Calculated properties

| compound | space group | case | theory | remark | result |
|---|---|---|---|---|---|
| PtRh₃Te₈ | C2/m | - | r2SCAN+rVV10 | - | calculated band gap 0.00 eV |
| PdNb2Te6 | C2/m | sheet, 2 layers | r2SCAN+D3(BJ)-ATM | - | cleavage energy 0.35 J/m2 |
| AlWO₄ | C2/m | F-on-O substitution, on the 8j site with fractional coordinates 0.15, 0.25, 0.3 | HSE | further charges may be stable | (+1/0) charge transition level above the VBM 1.85 eV; (+1/0) charge transition level below the CBM 0.49 eV |
| BeO | P42/mnm | interstitial H | r2SCAN with HSE06 band edges | - | ZPL position for hole capture by a center of charge -1 5.08 eV; relaxation energy for hole capture in charge state -1 2.28 eV; Eem (radiative h⁺ capture, initial charge -1) 2.80 eV; emission bandwidth at room temperature for hole capture by a center of charge -1 1.09 eV |
| NbVO5 | Pmn21 | +1.6% biaxial strain in the (001) plane | GGA-PBEsol | - | lowest optical phonon frequency at Γ (imaginary shown as negative) -47.95 cm⁻¹; mean clamped-ion dielectric constant 5.475; zero-frequency electronic refractive index (directional average) 2.340 |
| Ba6Sb3IBr2 | C2/m | - | r2SCAN+rVV10 | - | mean atoms-in-molecules (AIM) basin volume for Ba 31.4 Å³; mean atoms-in-molecules (AIM) basin volume for Sb 59.2 Å³; mean atoms-in-molecules (AIM) basin volume for I 54.6 Å³; mean atoms-in-molecules (AIM) basin volume for Br 46.9 Å³ |
| AgAuAl2O4 | P-6m2 | 1 + 1 superlattice | PET-OMat-S (machine-learned potential) | - | bulk modulus B 162 GPa |
| CrSbS₄ | C2/m | - | r2SCAN+rVV10 | - | root-mean-square displacement of chromium atoms along a at 298 K 0.100 Å; rms vibrational amplitude of Cr in the b direction at 298 K 0.075 Å; r.m.s. amplitude of thermal vibration of Cr along the c-axis at T = 298 K 0.072 Å; root-mean-square displacement of antimony atoms along a at 298 K 0.110 Å; rms vibrational amplitude of Sb in the b direction at 298 K 0.072 Å; r.m.s. amplitude of thermal vibration of Sb along the c-axis at T = 298 K 0.075 Å |
| MnSb₂F₈ | C2/m | - | r2SCAN+U+rVV10 and HSE06 | - | frequency of the strongest IR mode 320 cm⁻¹; band strength A of the most intense IR absorption 959 km/mol; sum of infrared (IR) band intensities 3957 km/mol; highest longitudinal-optic (LO) polar mode frequency 596 cm⁻¹ |
| YPdCu | Cmcm | - | r²SCAN | - | electronic density of states at the Fermi level N(EF) 0.55 per eV per atom |
| tolbachite (CuCl2) | C2/m | - | r2SCAN+U+rVV10 | - | average Cu Bader charge 1.01 e; average Cl Bader charge -0.50 e |
| Tl2NiMn2O6 | R-3 | - | r2SCAN+U+rVV10 shifted to the HSE06 gap | - | RI (long-wavelength limit) 2.49; ε_inf 6.18; refractive index at 589 nm 2.73; long-wavelength birefringence 0.095; double refraction for 589 nm light 0.114; photon energy hν at the 1 per micron onset of direct absorption 2.49 eV |
| PtSn₄S₁₀ | P3̄m1 | - | r2SCAN+rVV10 | - | me* 0.51 m_e |
| HfZr3O | R-3 | (02-21) surface | r²SCAN | - | surface energy 2.03 J/m2 |
| Li3Ag4Cd6In7S20 | I-4 | - | r²SCAN | - | mass per unit volume 4.38 g/cm³; energy relative to competing phases 24 meV atom⁻¹; cohesive energy per atom 3.25 eV atom⁻¹ |
| C₈H₁₀N₂O₇S | P1̄ | - | r2SCAN+rVV10 shifted to the HSE06 gap | - | RI (long-wavelength limit) 1.70; ε_inf 2.90; refractive index at 589 nm 1.74; long-wavelength birefringence 0.260; double refraction for 589 nm light 0.300; Abbe number (νd) 24 |